TlDyP$_2$Se$_6$ (space group P2$_1$) by r2SCAN meta-GGA -> 1D RMS atomic displacement (P, 0 K) 4.7 pm, 1D RMS atomic displacement (P, 300 K) 10.7 pm, 1D RMS atomic displacement (Se, 0 K) 4.7 pm, 1D RMS atomic displacement (Se, 300 K) 12.3 pm, 1D RMS atomic displacement (Dy, 0 K) 3.7 pm, 1D RMS atomic displacement (Dy, 300 K) 11.2 pm